Q: What does PET-MAD-S 1.6 (machine-learned potential) give for Pb2HgS2Se in P3m1?
A: The cell volume V (Z = 1) is 154.2 Å³.

Q: What does r²SCAN+rVV10 give for Hg3AsSe4I in P63mc?
A: The unit-cell volume (Z = 2) is 519.5 Å³.

Task: estimate the MS1 result for FrRbK2Br2Cl2 in P2/m.
Answer: conventional cell volume 318.0 Å³, number of formula units Z 1 and volume per atom 39.74 Å³

Q: What does DFT (r2SCAN) give for LaCo2B2C in I4/mmm?
A: The unit cell volume is 140.9 Å³ and the number of formula units Z is 2.

Task: estimate the hybrid DFT (HSE06) result for Be4WO7 in F-43m.
Answer: volume of the unit cell (48 atoms) 434.4 Å³

Task: estimate the DFT-PBE result for Cs4BiNbCl12 in R-3m.
Answer: unit cell volume (hexagonal axes, Z = 3) 2014 Å³ and volume per atom 37.29 Å³

Q: What does r²SCAN-L give for Ag3Sb in P6_3/mmc?
A: The volume of the unit cell (8 atoms) is 158.6 Å³.

Task: estimate the r²SCAN+rVV10 result for ZnRh2SnO6 in C2/m.
Answer: unit-cell volume 912.8 Å³, number of formula units Z 8 and volume per atom 11.41 Å³

Task: estimate the r²SCAN+D4+SOC result for C2H12Tl2N2 in P2_1/c.
Answer: unit cell volume 394.3 Å³, number of formula units Z 2 and volume per atom 10.95 Å³

Task: estimate the PBE+D3(BJ) result for Au in Fm-3m.
Answer: cell volume (4 atoms) 68.82 Å³

Q: What does DFT (r2SCAN) give for elpasolite Cs2NaLaBr6?
A: The unit-cell volume is 1554 Å³ and the number of atoms in the cell is 40.

Task: estimate the DFT-PBE result for B2 CoAl.
Answer: unit cell volume (Z = 1) 23.19 Å³

Task: estimate the DFT-PBEsol result for CaH2GeO4 in I-42d.
Answer: cell volume 327.1 Å³ and number of formula units Z 4

Q: What does DFT (r2SCAN) give for Hf3Pt4Si4 in Immm?
A: The cell volume V (Z = 2) is 352.0 Å³.

Q: What does hybrid DFT (HSE06) give for Cd2Ge2As3P in C2?
A: The unit cell volume is 393.0 Å³, the number of formula units Z is 2 and the volume per atom is 24.56 Å³.

Q: What does PET-MAD-S 1.6 (machine-learned potential) give for MgCd2Hg2Se5 in C2221?
A: The volume of the conventional unit cell is 1147 Å³, the number of atoms in the cell is 40 and the volume per atom is 28.68 Å³.